H1 La1 O2 in Pmn2$_1$, No. 31 was studied in optB86b-vdW, where its cell volume (8 atoms) equals 104.7 Å³.
Within MACE-MPA-0 (machine-learned potential), Er2 In1 La1 in P4/mmm, No. 123 is found to have a cell volume (Z = 1) of 119.7 Å³.
Within DFT (PBEsol), Cu1 O3 Ta1 in Cmcm, No. 63 is found to have a cell volume (20 atoms) of 298.0 Å³.
Within MACE-MPA-0 (machine-learned potential), Al2 In1 O6 Sc1 in R3, No. 146 is found to have a cell volume (hexagonal axes) of 309.0 Å³ and a number of atoms in the cell of 30.
Within SevenNet-0 (machine-learned potential), Cr1 La2 Mo1 O8 in C2, No. 5 is found to have a cell volume (Z = 2) of 332.5 Å³.
Within optPBE-vdW, Fe2 Hf1 Pd9 in P$\bar{3}$m1, No. 164 (remark: not the ground state) is found to have a cell volume (Z = 1) of 184.6 Å³ and a volume per atom of 15.38 Å³.
Within r²SCAN+U+rVV10, Mn1 Nb1 O6 P2 in P$\bar{1}$, No. 2 is found to have a cell volume (80 atoms) of 984.0 Å³.
B1 Hg1 O2 in C2, No. 5 was studied in r²SCAN+rVV10, where its cell volume equals 264.8 Å³ and its number of formula units Z equals 4.
Ag2 Au4 Ca1 in I4/mmm, No. 139 was studied in DFT (r2SCAN), where its cell volume (Z = 2) equals 274.0 Å³ and its volume per atom equals 19.57 Å³.
Within PET-OMAD-S (machine-learned potential), In10GaPb in C2 is found to have a cell volume of 612.6 Å³ and a number of formula units Z of 2.
Within DFT (PBEsol), Mn2 Mo1 in Fmmm, No. 69 is found to have a cell volume (12 atoms) of 148.4 Å³ and a volume per atom of 12.37 Å³.
Within SevenNet-l3i5 (machine-learned potential), SrLa2ZrO6 in R3 is found to have a cell volume (hexagonal axes, Z = 3) of 493.6 Å³.
Within DFT (r2SCAN), Cu2 Mg1 Se4 Sn1 in I$\bar{4}$, No. 82 is found to have a cell volume (16 atoms) of 384.0 Å³ and a volume per atom of 24.00 Å³.
Within r²SCAN+rVV10, CrNbVO6 in C2 is found to have a cell volume of 183.2 Å³, a number of formula units Z of 2 and a volume per atom of 10.18 Å³.
Be1 Hg3 Te4 in I$\bar{4}$2m, No. 121 was studied in DFT (r2SCAN), where its cell volume equals 507.5 Å³ and its number of atoms in the cell equals 16.
As2 N2 Zn4 Zr1 in P4/mmm, No. 123 was studied in MACE-MPA-0 (machine-learned potential), where its cell volume (9 atoms) equals 139.0 Å³.